Simulation summary

We ran PBEsol+DMFT at 600 K with a fixed double counting on NiTi7N8 (Fm-3m) (double counting: fixed, bands: pbesol, kelvin: 600) and found that its spectral weight on magnetic ions normalised to the total at the poorer edge of the DMFT energy gap, assigned 0 if there is no gap or a broad band sets it is 0.00 %. When Mn3FeSi6 (Pcc2) (double counting: fixed, bands: pbesol, kelvin: 600) is calculated with PBEsol+DMFT at 600 K with a fixed double counting, the spectral weight on magnetic ions normalised to the total at the poorer edge of the DMFT energy gap, assigned 0 if there is no gap or a broad band sets it is 0.00 %. When VCo2Pd (R-3m) is calculated with PBEsol+DMFT at 600 K with a fixed double counting, the spectral weight on magnetic ions normalised to the total at the poorer edge of the DMFT energy gap, assigned 0 if there is no gap or a broad band sets it is 0.00 %. When HfTiCrMn3 (R-3m) (u: 5.6, double counting: fixed, bands: pbesol, kelvin: 600) is calculated with PBEsol+DMFT at 600 K with U = 5.6 eV and a fixed double counting, the spectral weight on magnetic ions normalised to the total at the poorer edge of the DMFT energy gap, assigned 0 if there is no gap or a broad band sets it is 0.00 %.